Calculated properties

r²SCAN predicts that barium molybdenum phosphide (BaMo2P2) [#139] has a net magnetic moment per f.u. of 0.00 μB. GGA-PBEsol gives titanium iron silicide (Ti2Fe3Si) [#194] a total spin moment of 3.53 μB per formula unit. r²SCAN-L predicts that CuGeF6 [P-1] (remark: other calculations of this phase find no net moment) has a total magnetic moment of 1.00 μB per formula unit. r²SCAN gives nickel boride (Ni2B) [#225] a net magnetic moment per f.u. of 0.00 μB. r²SCAN predicts that BaAg2GeS4 [#121] has a M_tot of 0.00 μB per formula unit. mBJ gives yttrium titanium aluminum oxide (YTiAl2O6) [#121] (remark: another spin order may be lower) a net moment per formula unit of 1.0 μB. GGA-PBEsol predicts that SmNi2B2C [#139] (remark: other calculations of this phase find no net moment) has a magnetic moment of 5.58 μB/formula unit. r²SCAN gives HfB2O5 [#152] a magnetic moment of 0.00 μB per formula unit.